Computed values

r2SCAN+rVV10 predicts that La3Cu3Bi4 (I-43d) has a ∂Eg/∂p of 1.5 meV/GPa, a calculated band-gap deformation potential dE_g/d ln V of -0.11 eV, a calculated logarithmic volume derivative of the minimum direct bandgap of -0.63 eV and a bulk modulus of 70.5 GPa.

r²SCAN predicts that rhombohedral NaTbS₂ (No. 166) has a specific heat at constant volume at 298 K of 0.379 J/(g K).

r2SCAN+rVV10 shifted to the HSE06 gap gives tetragonal BaSr₂CaSb₂O (No. 107) a calculated E_onset − Eg of 0.02 eV, an energy at which direct absorption first reaches 10 per micrometre of 2.47 eV, an absorption coefficient at 589 nm from direct transitions of 5.0 per μm and an ideal solar cell efficiency for a 0.5 μm thick absorber with direct absorption only of 31.0 %.

r2SCAN+rVV10 shifted to the HSE06 gap predicts that rhombohedral Cs₄Pm₃HoS₈ (No. 166) has a refractive index in the long-wavelength limit of 2.18, a high-frequency dielectric constant of 4.77, an index of refraction n for 589 nm light of 2.29, an optical birefringence (λ → ∞) of 0.070, a birefringence value (Δn) at λ = 589 nm of 0.089 and an Abbe no. of 14.

r2SCAN with HSE06's shift predicts that amorphous Te₀.₅₂Ge₀.₂₅Si₀.₁₃Se₀.₁ (remark: a learned potential made the glass; this method failed a lab check: Tauc gap, between like materials) has a calculated band gap energy by the Tauc method of 0.746 eV.

HSE06 predicts that rhombohedral RbLi₂SbBr₆ (No. 148) ((0001) biaxial strain, ε = -1.6%) has a softest optical mode frequency at q = 0 (negative if unstable) of 38.01 cm⁻¹.

r2SCAN+rVV10 predicts that a cubic RuGe(100)/cubic PbTe(100) junction has an interface separation energy of 1.56 J m-2, a shortest interatomic distance across the interface of 2.67 Å and an interface dipole Δ of 0.104 eV.

r2SCAN+rVV10 predicts that rhombohedral CdGa₄Sb₄S (No. 160) (remark: without LO-TO splitting) has a maximum zone-center phonon frequency (no LO-TO splitting) of 333 cm⁻¹.

r²SCAN gives Ho2Al (Pnma) a number of electrons in occupied 5d states per Ho atom of 2.1, a holmium 5d band centre (filled states only, Fermi level at zero) of -1.59 eV, a number of electrons in occupied 3p states per Al atom of 2.4 and an aluminum 3p band centre (filled states only, Fermi level at zero) of -1.83 eV.

HSE06+SOC gives valence-band holes in tetragonal AuI (No. 138) a maximum PF/τ at 300 K of 6.0 ×10¹⁰ W/(m K² s), a maximum PF/τ at 600 K of 17 ×10¹⁰ W/(m K² s) and a maximum PF/τ at 900 K of 31 ×10¹⁰ W/(m K² s).

r²SCAN predicts that trigonal Bi₂O₂S (No. 164) has a high-frequency dielectric constant of 9.50, a lattice contribution to the static dielectric constant of 97.1, an optical index n of 3.08, a Δn of 0.017, a reflectivity below the band gap of 0.260 and an electronic polarizability of 16.3 Å³ per formula unit.

r²SCAN predicts that ZrRh2Cu (P4/mmm) has a square root of the Fermi-surface average of v_F² of 3.90 10⁵ m/s, an ωp,a of 4.61 eV, an ωp (E ∥ b) of 4.61 eV and a c-axis plasma frequency of 3.75 eV.

r²SCAN predicts that the tetragonal YPd₂O₄ (211) surface (No. 88) has a surface energy γ of 1.5 J m-2.

r²SCAN gives tetragonal Mg₈Ru (No. 139) a C_abs/V of a small sphere in water (400–700 nm) of 10 μm²/μm³ and a C_abs/V of a small sphere in water (700–1350 nm) of 3.9 μm²/μm³.

r2SCAN+rVV10 gives triclinic C₁₂H₁₆Cl₂N₂O (No. 2) a mean atoms-in-molecules (AIM) charge on C of 0.19 e, a mean atoms-in-molecules (AIM) charge on H of 0.20 e, a mean atoms-in-molecules (AIM) charge on O of -1.24 e, a mean atoms-in-molecules (AIM) charge on N of -1.37 e and a mean atoms-in-molecules (AIM) charge on Cl of -0.76 e.

r²SCAN predicts that Cu on Zn's site next to Sn on Zn's site in wurtzite ZnO (P63mc) has a binding energy (energy released on pairing) for (Cu_Zn–Sn_Zn)⁺² formed from Cu_Zn⁰ + Sn_Zn⁺² of 0.24 eV and a binding energy (energy released on pairing) for (Cu_Zn–Sn_Zn)⁺¹ formed from Cu_Zn⁰ + Sn_Zn⁺¹ of 0.76 eV.

r2SCAN+rVV10 gives triclinic C₈H₁₀Cl₃PTi (No. 2) an E_f of -0.4 eV/atom.

r²SCAN gives trigonal ZrTi₂N₃ (No. 164) an E_f of -1.9 eV/atom.

r²SCAN gives monoclinic Tl₃Np₂TiS₆ (No. 12) a μ0M of 0.34 T.

r²SCAN gives hexagonal SrIn₂As₂ (No. 194) an elastic stiffness coefficient c33 of 99.6 GPa and an elastic stiffness coefficient c44 of 30.8 GPa.

HSE06 predicts that HfZr2Ru3 (P4/mmm) (-3% uniaxial strain along [001]) has an atomic volume of 17 Å3/atom.

r2SCAN+rVV10 gives Cs2TcOBr5 (I4mm) a mean atoms-in-molecules (AIM) charge on Cs of 0.85 e, a mean atoms-in-molecules (AIM) charge on Tc of 1.70 e, a mean atoms-in-molecules (AIM) charge on O of -0.67 e and a mean atoms-in-molecules (AIM) charge on Br of -0.55 e.

r2SCAN with HSE06 band edges gives a Zr_La center in cubic La₃YO₆ (No. 206) (under the most favorable growth conditions for the defect) (remark: further charges may be stable) a defect formation energy at mid-gap of -1.25 eV.

HSE06+SOC gives valence-band holes in tetragonal AgZnVO₄ (No. 82) (remark: The holes are so heavy that they may hop rather than move in bands, which the calculation assumes) a thermopower at 300 K for a doping level of 1e+18 cm⁻³ of 834 μV/K, a thermopower at 300 K for a doping level of 1e+19 cm⁻³ of 635 μV/K, a thermopower at 300 K for a doping level of 1e+20 cm⁻³ of 437 μV/K and a thermopower at 300 K for a doping level of 1e+21 cm⁻³ of 239 μV/K.